At the r2SCAN meta-GGA level, Sr2PdAgN (space group P4/mmm) shows an E_hull of 105 meV atom⁻¹, an atomisation energy per atom of 3.53 eV/atom, a DOS at the Fermi level of 0.35 per eV per atom, a band-structure Sommerfeld coefficient γ_band of 4.10 mJ/(mol K²) and a density ρ of 5.96 g/cm3.
According to PBEsol+DMFT, A15 Nb3Pt (space group Pm-3n) has a γ of 15.648 mJ/(mol K²).
At the r2SCAN meta-GGA level, WPt6Cu (space group P4/mmm) shows an E_hull of 0.0 meV atom⁻¹, an atomisation energy per atom of 6.02 eV/atom, a DOS at the Fermi level of 0.54 per eV per atom, a band-structure Sommerfeld coefficient γ_band of 10.24 mJ/(mol K²), a density ρ of 19.84 g/cm3 and a formation energy with SOC of -0.252 eV/atom.
At the r2SCAN meta-GGA level, Yb5Sn3 (space group I4/mcm) shows an atomisation energy per atom of 3.22 eV/atom, a DOS at the Fermi level of 1.71 per eV per atom, a band-structure Sommerfeld coefficient γ_band of 32.24 mJ/(mol K²), a density ρ of 8.59 g/cm3 and a formation energy with SOC of -0.746 eV/atom.